First-principles data

lanthanum disilicide/gallium phosphide (100) metal-semiconductor junction; r²SCAN with HSE06 band edges (remark: this method failed a lab check: a barrier's change between two contacts on one III–V crystal; this method failed a lab check: a barrier's change between two nitrides or other such compounds on Si or Ge); electron Schottky barrier: 1.44 eV; hole Schottky barrier: 0.793 eV
monolayer GaTe on TiN(110); r²SCAN+rVV10 with HSE06 band edges (remark: this method failed a lab check: a barrier's change between two contacts, against spectra); electron Schottky barrier: 0.426 eV; hole Schottky barrier: 1.697 eV
scandium monoselenide/gallium nitride (0001) metal-semiconductor junction; r²SCAN with HSE06 band edges (remark: this method failed its lab check); electron Schottky barrier: 0.82 eV; hole Schottky barrier: 2.33 eV
tetragonal indium(101)/tetragonal calcium hydride iodide (001) contact; r²SCAN+rVV10 with HSE06 band edges (remark: this method failed a lab check: a barrier's change between two metals on one substrate); electron Schottky barrier: 1.10 eV; hole Schottky barrier: 2.81 eV